Within DFT (r2SCAN), orthorhombic B₄Mn₂Ta (Immm, no. 71) is found to have a net magnetic moment of 4.64 μB per formula unit.

CCl2F2 (Fdd2) was studied in rev-vdW-DF2, where its net magnetic moment equals 0.00 μB per formula unit.

Within DFT (PBEsol), tetragonal GeKMgNaO₄ (I-4, no. 82) is found to have a net magnetic moment of 0.00 μB per formula unit.

Within r2SCAN+rVV10, orthorhombic iron monoaluminide (Cmcm, no. 63) (remark: another spin order may be lower) is found to have a net magnetic moment of 2.11 μB per formula unit.

SrHI (P4/nmm) was studied in vdW-DF-cx, where its net magnetic moment equals 0.00 μB per formula unit.

cubic Bi₃O₁₂Y₅ (Im-3m, no. 229) was studied in DFT (r2SCAN), where its net magnetic moment equals 0.00 μB per formula unit.

Ti6CrRh5 (Cmmm) was studied in DFT (r2SCAN), where its net magnetic moment equals 0.00 μB per formula unit.

Within DFT (PBEsol), orthorhombic Ni₄Pd₅ (Immm, no. 71) is found to have a net magnetic moment of 4.67 μB per formula unit.

monoclinic ClHHg₂S₂ (P2₁/m, no. 11) was studied in HSE06+D3, where its net magnetic moment equals 0.00 μB per formula unit.

Within r2SCAN+rVV10, cubic Cl₂Hg₃Se₂ (I2₁3, no. 199) is found to have a net magnetic moment of 0.00 μB per formula unit.

monoclinic FeLi₄O₆Te (C2, no. 5) was studied in r2SCAN+U, where its net magnetic moment equals 4.00 μB per formula unit.

Within r2SCAN+U, orthorhombic AlMnO₅Sr₂ (Pnma, no. 62) is found to have a net magnetic moment of 0.00 μB per formula unit.